Calculated properties

[r2SCAN meta-GGA] Mo3WV (Cmcm, #63): shear modulus μ = 120 GPa, E-modulus = 313 GPa, lateral contraction ratio ν = 0.30, density = 11.4 g/cm^3, inverse volume compressibility = 267 GPa, universal anisotropy index (5G_V/GR + KV/KR − 6) = 0.32
[r2SCAN meta-GGA] Gd2O2(CN2) (P-3m1): shear modulus μ = 27 GPa, E-modulus = 74 GPa
[r2SCAN meta-GGA] Al4ZrSc5 (P4/mmm, #123): shear modulus μ = 44.2 GPa, E-modulus = 112 GPa, lateral contraction ratio ν = 0.27, density = 3.49 g/cm^3, inverse volume compressibility = 79.4 GPa, universal anisotropy index (5G_V/GR + KV/KR − 6) = 5.6
[r²SCAN+rVV10] Dy5Sb3 (P6_3/mcm, #193): shear modulus μ = 43.0 GPa, E-modulus = 108 GPa, lateral contraction ratio ν = 0.26, density = 9.11 g/cm^3, inverse volume compressibility = 75.0 GPa, universal anisotropy index (5G_V/GR + KV/KR − 6) = 0.10